tin(II) chloride phosphate (space group #40) / r2SCAN / elastic tensor component C11: 39.4 GPa / elastic tensor component C12: 22.1 GPa / elastic tensor component C13: 16.3 GPa / elastic tensor component C22: 105 GPa / elastic tensor component C23: 26.2 GPa / elastic tensor component C33: 64.7 GPa
MnO₈Pd₂Zn₂ (space group #12) / r2SCAN / elastic tensor component C44: 84.2 GPa / elastic tensor component C55: 51.0 GPa / elastic tensor component C66: 5.6 GPa / elastic tensor component C15: 25.1 GPa / elastic tensor component C25: -10.1 GPa / elastic tensor component C35: -13.0 GPa